Calculated properties

According to r²SCAN, La5Rh3Se2 (Cmmm) has a unit cell volume (Z = 2) of 530.4 Å³. According to optB88-vdW, N5Ti4Zr (I4/m) has a unit cell volume of 204.5 Å³ and a number of formula units Z of 2. At the r²SCAN level, Ga3GeNi2 (Pnma) shows a unit cell volume (24 atoms) of 355.7 Å³. At the r²SCAN level, AsBr2SbSr4 (P2/m) shows a unit cell volume of 281.4 Å³ and a number of formula units Z of 1. According to optB88-vdW, LiLuOS (P4/nmm) has a unit cell volume of 122.0 Å³ and a number of formula units Z of 2. According to r²SCAN, O4WZn2 (C2/c) has a unit cell volume (Z = 4) of 374.1 Å³ and a volume per atom of 13.36 Å³. At the r²SCAN level, Fe3Si (Pm-3n) shows a unit cell volume (8 atoms) of 92.88 Å³. At the PBE+U level, B1 OZn shows a unit cell volume of 80.95 Å³, a number of atoms in the cell of 8 and a volume per atom of 10.12 Å³.